Computed values

When Cu$_4$Mg$_3$Sc [P4/mmm] is calculated with r2SCAN, the real part of the dielectric function at 633 nm is -14 and the imaginary part of the dielectric function at 633 nm is 15.

We ran r2SCAN on Ir$_2$CrMo [Pmm2] and found that its max. atomic-sphere spin moment m$_s$ is 2.54 Bohr magnetons.

We ran PBEsol on neutral V$_{\mathrm{Te}}$ in InTe-II (32-atom host supercell) and found that its electronic density of states near the Fermi level (within about 0.4 eV) is 0.387 states/eV per atom.

When ScBaTe$_2$F [P4/mmm] is calculated with LAK, the theoretical energy band gap is 0.59 eV.